Computed values

We ran DFT (r2SCAN) on tetragonal BaMgRhAl₂ [P4/mmm] and found that its free-carrier plasma frequency is 2.60 eV, its root-mean-square Fermi velocity is 4.18 ×10⁵ m/s, its ρ0 × λ is 33.5 ×10⁻¹⁶ Ω m², its minimum plasma energy ħω_p is 2.34 eV, its largest intraband plasma frequency is 2.72 eV and its electrical resistivity times electron mean free path (ρ·λ) for transport along the best axis is 30.7 ×10⁻¹⁶ Ω m².
We ran DFT (r2SCAN) on rhombohedral La₂Mg₁₆In [R3m] and found that its ρλ figure of merit along the worst transport axis is 35.6 ×10⁻¹⁶ Ω m².
We ran DFT (r2SCAN) on hexagonal LuAl₃C₃ [P6₃/mmc] and found that its effective mass of electrons in the (001) plane is 0.25 m₀ and its c-axis electron effective mass is 0.61 m₀.
We ran r2SCAN+rVV10 on monoclinic Ba₃SnP₃ [P2₁/c] and found that its Vzz at the Sn nucleus is -4.45 ×10²¹ V/m² and its asymmetry parameter η of the Sn EFG tensor is 0.33.
When Fe₂O₃(011̄2) (R3̄c) covered by Ta₂N(101̄0) (P3̄1m) is calculated with r2SCAN+rVV10 (remark: this method failed a lab check: work of separation), the work of separation W_sep is 3.80 J/m².
We ran r2SCAN+rVV10 on orthorhombic Mg₂CdZn₂Se₅ [Imm2] and found that its a-axis lattice thermal conductivity at 300 K (r2SCAN, phonon BTE) is 7.97 W/mK, its b-axis lattice thermal conductivity at 300 K from the Boltzmann transport equation with r2SCAN is 4.89 W/mK, its κph ∥ c (300 K, BTE, r2SCAN) is 6.56 W/mK, its r2SCAN BTE mean free path Λ50 at 50% thermal conductivity accumulation at 300 K is 101.6 nm, its directionally averaged lattice thermal conductivity κl at 300 K for a monoisotopic composition (Peierls–Boltzmann equation, r2SCAN) is 6.69 W/mK and its four-phonon contribution to the total scattering rate of heat-carrying phonons at 300 K (dispersion-corrected r2SCAN) is 15.5 %.
When tetragonal FePdAgAu [P4mm] is calculated with DFT (r2SCAN), the bulk elastic modulus is 144 GPa.
We ran r2SCAN+rVV10 on hexagonal ScHBrCl [P6₃mc] (300 K) and found that its a-axis lattice thermal conductivity is 14 W/mK, its b-direction phonon thermal conductivity kph is 14 W/mK and its c-axis lattice thermal conductivity is 1.4 W/mK.